DFT results

We ran DFT-r2SCAN on the N-Sr pair (N_O–Sr_La) in A-La2O3 and found that its lowest energy found relative to the nearest pair (charge -2, 4.79 Å apart) is -0.12 eV and its lowest energy found relative to the nearest pair (charge -2, 5.15 Å apart) is -0.13 eV.
We ran DFT-r2SCAN on the As-B pair (As_Si–B_C) in 4H-SiC [P63mc] and found that its lowest energy found relative to the nearest pair (charge 0, 3.61 Å apart) is 0.87 eV.
When the S-Sn pair (S_As–Sn_Ga) in GaAs is calculated with DFT-r2SCAN, the lowest energy found relative to the nearest pair (charge +2, 4.7 Å apart) is -0.23 eV.
When the Mg-vacancy pair (Mg_Ga–V_Ga) in GaN is calculated with DFT-r2SCAN (remark: Mg_Ga–v_Ga(-4) may not be converged; Mg_Ga–v_Ga can rearrange into a lower defect), the lowest energy found relative to the nearest pair (charge -4, 4.5 Å apart) is -0.61 eV.